Computed values

With r²SCAN+rVV10, we obtain for NbPd2Se3 (niobium palladium selenide) (No. 11) a Pd 4d projected DOS at the Fermi level (states/eV per Pd atom) of 0.59, a Nb 4d projected DOS at the Fermi level (states/eV per Nb atom) of 0.42 and a Se 4p projected DOS at the Fermi level (states/eV per Se atom) of 0.53.
With r2SCAN, we obtain for Ti2Rh5As (titanium rhodium arsenide) (No. 55) a Drude plasma energy ħΩ_p of 0.99 eV, a root mean square (RMS) electron velocity on the Fermi surface of 2.36 ×10⁵ m/s, a bulk resistivity × electron mean free path of 130 ×10⁻¹⁶ Ω m², a smallest principal plasma frequency of 0.80 eV, a maximum Drude plasma frequency of 1.13 eV and a ρ0λ along the best axis of 91.0 ×10⁻¹⁶ Ω m².
Calculations on SnGe(PO4)2 (No. 12) with r2SCAN yield an energy separation between the two highest valence bands of 0.65 eV.
Calculations on Pt_{Zr} in ferroelectric orthorhombic zirconium oxide with r²SCAN with HSE06 band edges yield a 300 K emission peak width (FWHM) for capture of a VBM hole by the -1 charge state of 0.70 eV.
With r²SCAN+rVV10, we obtain for amorphous Ge28Si8Te64 (remark: a learned potential made the glass) a density of 5.148 g cm⁻³, a Young's modulus of 21.498 GPa, a mean coordination number (MCN) of 2.740, a bond length averaged over all bonds of 2.636 Å and a formation energy of 0.047 eV atom⁻¹.
With r2SCAN, we obtain for Ag6Zn6In (P6/mmm) a worst-axis ρ0λ of 16.1 ×10⁻¹⁶ Ω m².
Calculations on Li_{Mg} in Mg6TiO8 (magnesium titanium oxide) (No. 225) with r²SCAN with HSE06 band edges (remark: further charges may be stable) yield a transition level ε(0/-1) measured from the VBM of 1.27 eV and a transition level ε(0/-1) measured down from the CBM of 4.20 eV.
Calculations on SnPb3C2Ge2 (No. 25) (-1.6% equibiaxial strain in (001)) with r2SCAN yield a density of electronic states g(E) within roughly 0.2 eV on either side of the Fermi level of 0.251 states/eV per atom, an energy relative to the unstrained structure of 3.831 meV/atom and a mean biaxial stress (tension positive) of -1.624 GPa.
Calculations on Fe6C (P-31m) with r²SCAN with spin-orbit coupling in second variation yield an orbital moment mL of the most magnetic atom calculated with r²SCAN of 0.065 μB.
Calculations on Y3MgSc3S8 (yttrium magnesium scandium sulfide) (No. 166) with r2SCAN yield an average QTAIM atomic volume of Y of 14.7 Å^3, an average QTAIM atomic volume of Mg of 5.5 Å^3, an average QTAIM atomic volume of Sc of 10.8 Å^3 and an average QTAIM atomic volume of S of 27.9 Å^3.
With r2SCAN, we obtain for TiTaSi (titanium tantalum silicide) (No. 70) a shear modulus of 127 GPa, a Young's modulus of 311 GPa, a negative ratio of transverse to axial strain of 0.23, a density of 9.02 g cm⁻³, a B of 190 GPa and an A^U of 0.07.
Calculations on copper(II) oxide (CuO) (No. 87) with r²SCAN+SOC yield a m_orb(Cu) for M ∥ [0.01 0 1] of 0.022 μB and a m_orb(Cu) for M ∥ [−0.71 1 0.04] of 0.045 μB.
With r2SCAN, we obtain for YCuOTe (P4/nmm) a Vzz at the Y nucleus of 8.77 ×10²¹ V/m², a ηQ(Y) of 0.00, a Vzz at the Cu nucleus of -0.67 ×10²¹ V/m², a ηQ(Cu) of 0.00, a Cu quadrupolar coupling magnitude of 3.59 MHz and a frequency of the uppermost Cu NQR line of 1.79 MHz.
With r²SCAN+DMFT at 600 K with a fixed double counting, we obtain for the Ti-Cr-Al compound Ti24CrAl7 (No. 187) (double counting: fixed, bands: r2scan, kelvin: 600) a spectral weight on magnetic ions normalised to the total at the poorer edge of the DMFT energy gap, assigned 0 if there is no gap or a broad band sets it of 0.00 %.
Calculations on CuGa3P2S2 (No. 115) with r2SCAN (remark: without LO-TO splitting) yield a maximum zone-center phonon frequency (no LO-TO splitting) of 391 cm⁻¹.
With MACE-MPA-0 (machine-learned potential), we obtain for Sr2LaTaO6 (strontium lanthanum tantalum oxide) (No. 12) (remark: without LO-TO splitting) a maximum zone-center phonon frequency (no LO-TO splitting) of 728 cm⁻¹.
With r²SCAN+U, we obtain for Zn2FeWO6 (zinc iron tungsten oxide) (No. 14) a max. atomic-sphere spin moment ms of 3.39 μB and an energy of the most stable non-altermagnetic spin configuration with respect to the most stable altermagnetic one of -4.6 meV per magnetic atom.
With r2SCAN, we obtain for the Ti-Ga-Sn compound TiGa2Sn2 (No. 69) a density of 6.10 g cm⁻³, an E_hull (compound itself excluded from the hull) of 130 meV/atom, an energy of cohesion of 3.54 eV atom⁻¹ and a density of states at the Fermi energy of 0.30 per eV per atom.
With revPBE, we obtain for Magnéli phase V5O9 (No. 2) an E_form of -2.2 eV atom⁻¹. Experimentally, it has a formation enthalpy of -3380.4 kJ/mol (298 K).
Calculations on the Mn-Fe-Zn compound MnFe2Zn (No. 123) with r2SCAN yield a density of 7.45 g cm⁻³.
With r²SCAN+rVV10, we obtain for MgFeGe (P4/nmm) (remark: the magnetic order is undecided) a maximum local magnetic moment of 2.67 μB, a saturation magnetisation μ_0M_s of 0.61 T, a modulus of the electron spin polarization P(EF) of 8 % and an energy gain of the FM state over the most stable alternative spin configuration of 7 meV per magnetic atom.
With PBEsol, we obtain for Ba2YTaO6 (Fm-3m) an E_form of -3.3 eV atom⁻¹.
Calculations on the Ca-Co-Au compound Ca2Co3Au (No. 166) with vdW-DF-C09 yield a calculated band gap of 0.0 eV.
Calculations on the Mg-Ni-Rh compound Mg4NiRh (No. 65) (-1% equibiaxial strain in (010)) with r2SCAN yield a lowest optical phonon frequency at Γ (imaginary shown as negative) of 138.0 cm⁻¹.